Calculated properties

Within r²SCAN, RaBaCu4As4 (space group #65) is found to have a minimum plasma frequency over polarization directions of 3.32 eV, a planar-surface α_s of 49 %, a plasmonic FOM (−Re ε/Im ε) at 555 nm of 0.00, a reflectance at 555 nm of 27 % and a polarization-dependent reflectance difference (555 nm) of 35 points.
Within r²SCAN+rVV10, KTaNbO5 (space group #38) is found to have a minimum plasma frequency over polarization directions of 3.09 eV, a planar-surface α_s of 58 %, a plasmonic FOM (−Re ε/Im ε) at 633 nm of 0.00 and a reflectance at 633 nm of 31 %.
Within GGA-PBEsol, LiMgHg5 (space group P4/mmm) (wavelength: 250, thickness: 10) is found to have a minimum plasma frequency over polarization directions of 6.58 eV, an intermediate-to-maximum principal plasma frequency ratio of 1, a reflectance at 250 nm of 58 %, a plasmonic FOM (−Re ε/Im ε) at 250 nm of 1.37, a lightness in CIE L*a*b* colour space of 91 and a CIE a* of -1.
K2Au (space group #62) was studied in r²SCAN, where its minimum plasma frequency over polarization directions equals 2.37 eV, its planar-surface α_s equals 55 %, its plasmonic FOM (−Re ε/Im ε) at 633 nm equals 0.96, its reflectance at 633 nm equals 51 % and its luminous transmittance in daylight (10 nm film) equals 82 %.
KTa3S6 (space group P-62m) was studied in r²SCAN, where its minimum plasma frequency over polarization directions equals 0.13 eV, its planar-surface α_s equals 73 %, its plasmonic FOM (−Re ε/Im ε) at 633 nm equals 0.00, its reflectance at 633 nm equals 21 % and its luminous transmittance in daylight (10 nm film) equals 79 %.
LuTe (lutetium monotelluride) (space group #187) was studied in r²SCAN+rVV10, where its minimum plasma frequency over polarization directions equals 2.83 eV, its planar-surface α_s equals 65 %, its plasmonic FOM (−Re ε/Im ε) at 633 nm equals 0.00, its reflectance at 633 nm equals 35 %, its luminous transmittance in daylight (10 nm film) equals 42 % and its polarization-dependent reflectance difference (633 nm) equals 1 points.
Within r²SCAN, NaSrBiI2 (space group #129) is found to have a minimum plasma frequency over polarization directions of 0.01 eV, a planar-surface α_s of 50 %, a plasmonic FOM (−Re ε/Im ε) at 1064 nm of 6.22, a reflectance at 1064 nm of 69 % and a polarization-dependent reflectance difference (1064 nm) of 75 points.
NaCu2S2 (space group #166) was studied in r²SCAN, where its minimum plasma frequency over polarization directions equals 0.31 eV, its planar-surface α_s equals 55 % and its intermediate-to-maximum principal plasma frequency ratio equals 1.
LiSrPo3 (space group #63) (wavelength: 633, thickness: 10) was studied in GGA-PBEsol, where its minimum plasma frequency over polarization directions equals 0.09 eV, its intermediate-to-maximum principal plasma frequency ratio equals 1, its width of the transparency window above the lowest plasmon equals 0.00 eV, its reflectance at 633 nm equals 65 %, its plasmonic FOM (−Re ε/Im ε) at 633 nm equals 0.00 and its lightness in CIE L*a*b* colour space equals 71.
Na2PtIn (space group #216) (wavelength: 633, thickness: 10) was studied in GGA-PBE, where its minimum plasma frequency over polarization directions equals 5.59 eV, its reflectance at 633 nm equals 72 %, its plasmonic FOM (−Re ε/Im ε) at 633 nm equals 1.43, its lightness in CIE L*a*b* colour space equals 79, its CIE a* equals 7 and its b* equals 14.
Within r²SCAN+rVV10, Hg2SnF3 (space group #166) is found to have a minimum plasma frequency over polarization directions of 0.53 eV, a planar-surface α_s of 42 %, a plasmonic FOM (−Re ε/Im ε) at 633 nm of 1.91 and a reflectance at 633 nm of 60 %.
PdCu4Al2 (space group #166) (wavelength: 800, thickness: 10) was studied in GGA-PBEsol, where its minimum plasma frequency over polarization directions equals 7.72 eV, its intermediate-to-maximum principal plasma frequency ratio equals 1, its reflectance at 800 nm equals 94 %, its plasmonic FOM (−Re ε/Im ε) at 800 nm equals 6.66, its lightness in CIE L*a*b* colour space equals 78 and its CIE a* equals 22.
Y3C (space group #12) (wavelength: 633, thickness: 10) was studied in r²SCAN+rVV10, where its minimum plasma frequency over polarization directions equals 1.54 eV, its reflectance at 633 nm equals 40 %, its plasmonic FOM (−Re ε/Im ε) at 633 nm equals 0.00, its lightness in CIE L*a*b* colour space equals 68, its CIE a* equals 1 and its b* equals 3.
Within GGA-PBE, ScAu2 (space group #139) (wavelength: 633, thickness: 10) is found to have a minimum plasma frequency over polarization directions of 4.17 eV, a reflectance at 633 nm of 54 %, a plasmonic FOM (−Re ε/Im ε) at 633 nm of 0.00, a lightness in CIE L*a*b* colour space of 78, a CIE a* of -3 and a b* of 11.
Sr5Cu6ThO12 (space group #12) was studied in r²SCAN+rVV10, where its minimum plasma frequency over polarization directions equals 0.22 eV, its planar-surface α_s equals 60 %, its reflectance at 633 nm equals 16 %, its luminous transmittance in daylight (10 nm film) equals 87 %, its polarization-dependent reflectance difference (633 nm) equals 2 points and its intermediate-to-maximum principal plasma frequency ratio equals 0.99.
Ba2PdTe4 (space group #71) was studied in r²SCAN+rVV10, where its minimum plasma frequency over polarization directions equals 1.36 eV, its planar-surface α_s equals 50 %, its plasmonic FOM (−Re ε/Im ε) at 633 nm equals 0.00 and its reflectance at 633 nm equals 56 %.
ordered Ba0.5Sr0.5Mg2 (space group #186) (wavelength: 633, thickness: 10) was studied in GGA-PBE, where its minimum plasma frequency over polarization directions equals 2.49 eV, its reflectance at 633 nm equals 64 %, its plasmonic FOM (−Re ε/Im ε) at 633 nm equals 0.84, its lightness in CIE L*a*b* colour space equals 84, its CIE a* equals -1 and its b* equals 1.
Within r²SCAN, NbSe4 (space group #15) is found to have a minimum plasma frequency over polarization directions of 0.76 eV, a planar-surface α_s of 73 %, a luminous transmittance in daylight (200 nm film) of 7 %, a reflectance at 633 nm of 25 %, a plasmonic FOM (−Re ε/Im ε) at 633 nm of 0.00 and a polarization-dependent reflectance difference (633 nm) of 9 points.
Within GGA-PBEsol, Nb2SiB2 (space group #127) (wavelength: 633, thickness: 10) is found to have a minimum plasma frequency over polarization directions of 4.10 eV, an intermediate-to-maximum principal plasma frequency ratio of 1, a reflectance at 633 nm of 54 %, a plasmonic FOM (−Re ε/Im ε) at 633 nm of 0.00, a lightness in CIE L*a*b* colour space of 77 and a CIE a* of 1.
Within r²SCAN+rVV10, Hg4H2ClF2 (space group #2) is found to have a minimum plasma frequency over polarization directions of 0.30 eV, a planar-surface α_s of 55 %, a plasmonic FOM (−Re ε/Im ε) at 633 nm of 1.39 and a reflectance at 633 nm of 43 %.